DFT results

[DFT (r2SCAN)] Nd2Mn3CuGe4 [P-4m2]: volume of the unit cell (10 atoms) = 186.4 Å³
[DFT (r2SCAN)] NiAg11Sn3Sb [Pm]: volume of the unit cell = 295.5 Å³, number of atoms in the cell = 16, volume per atom = 18.47 Å³
[DFT (PBEsol)] Hf₂ZrWN₄ [Cmmm]: volume of the unit cell (16 atoms) = 177.2 Å³
[PBE+D3] In₄GaP₂Sb₃ [Cm]: volume of the unit cell = 609.5 Å³, number of formula units Z = 2, volume per atom = 30.48 Å³